theta-alumina (space group C2/m), Ga_Al-Hf_Al complex / PBE0 / transition level above valence band (+1/-1): 5.76 eV
AuGaTe₃ (space group P1̄) / r2SCAN+rVV10 / band centre from the Fermi level (filled shells, Te 5s): -11.33 eV / electrons per atom (filled shells, Te 5p): 4.2 / band centre from the Fermi level (filled shells, Te 5p): -2.97 eV
Cu₃Si (tricopper silicide) (space group Cmmm) / DFT-r2SCAN / phonon energy below which half of the resistivity at 77 K lies: 13 meV
Na₆(AsF₆)F₆ (space group P1̄) / DFT-r2SCAN / magnetic moment: 0.05 μB/atom
Bi₃O₄Cl (space group C2/c), p-type conduction / HSE06+SOC / Seebeck coefficient at 300 K (doping 1e+18 per cm³): 687 μV/K / Seebeck coefficient at 300 K (doping 1e+19 per cm³): 488 μV/K / Seebeck coefficient at 300 K (doping 1e+20 per cm³): 290 μV/K / Seebeck coefficient at 300 K (doping 1e+21 per cm³): 97 μV/K
AuSi (space group Immm), cell parameters taken from CuSi / HSEsol (remark: without LO-TO splitting) / highest zone-center phonon: 619 cm-1
K2Li2US4 (space group C2/m) / DFT-r2SCAN / volume: 23.5 Å³/atom
Mg₃RhCu (space group Cmcm) / DFT-r2SCAN / bulk modulus: 74 GPa
LaPt₂SnSi (space group P4/nmm) / DFT-r2SCAN / mean Bader basin volume (La): 20.9 Å³ / mean Bader basin volume (Pt): 24.1 Å³ / mean Bader basin volume (Sn): 20.3 Å³ / mean Bader basin volume (Si): 12.2 Å³
Cs3(SeO4)F (space group I4/mcm) / DFT-r2SCAN / electrons per atom (filled shells, Cs 5p): 5.9 / band centre from the valence band top (filled shells, Cs 5p): -5.78 eV / electrons per atom (filled shells, Se 4p): 1.4 / band centre from the valence band top (filled shells, Se 4p): -4.59 eV / electrons per atom (filled shells, O 2p): 5.0 / band centre from the valence band top (filled shells, O 2p): -1.57 eV
ScV₂Ru₃ (space group P4/mmm) / DFT-r2SCAN (remark: metallic, and in good metals electrons carry most of the heat) / bulk over shear modulus: 2.15 / longitudinal sound speed: 6.30 km/s / transverse sound speed: 3.37 km/s / mean sound speed: 3.77 km/s / Debye temperature: 462 K / minimum lattice thermal conductivity: 1.2 W/(m K)
Sc5AsTe5 (space group C2/m) / r2SCAN+rVV10 (remark: metallic, and in good metals electrons carry most of the heat) / electronic thermal conductivity by Wiedemann Franz at 300 K (r2SCAN): 18 W/(m K) / bulk over shear modulus: 1.51 / longitudinal sound speed: 4.59 km/s / transverse sound speed: 2.73 km/s / mean sound speed: 3.02 km/s / Debye temperature: 303 K / minimum lattice thermal conductivity: 0.64 W/(m K)
beta-iron tetraphosphide / DFT-r2SCAN / energy above hull: 0.0 meV/atom / cohesive energy: 3.99 eV/atom / density: 4.12 g/cm³ [experiment: FeP4 (monoclinic, P21/c): density 4.13 g/cm³ (298 K, X-ray density)]
AgCuHgSiSe₄ (space group I4̄), p-type conduction / r2SCAN+SOC (remark: The undoped crystal's own electrons and holes change the coefficient by 10 μV/K or more up to 10¹⁸ per cm³ at 300 K, up to 10¹⁹ at 600 K and up to 10²⁰ at 900 K, and the second set's often at heavier doping and lower temperature too. Those values, of which some even have their sign reversed, hang on the gap, and on giving electrons and holes the same relaxation time. r2SCAN usually makes a gap too narrow. HSE06 gives these bands a gap of 0.80 eV) / Seebeck coefficient at 300 K (doping 1e+18 per cm³): 242 μV/K / Seebeck coefficient at 300 K (doping 1e+19 per cm³): 356 μV/K / Seebeck coefficient at 300 K (doping 1e+20 per cm³): 198 μV/K / Seebeck coefficient at 300 K (doping 1e+21 per cm³): 97 μV/K
Pr₂O₂Se (praseodymium oxyselenide) (space group P3̄m1), (0001)-oriented surface, top layer O, then Pr / DFT-r2SCAN (remark: 4f levels left out) / computed gap at face: 2.53 eV
Sc2In3Ga2N7 (space group I4mm), at 2 GPa / DFT-PBEsol / volume: 11.3 Å³/atom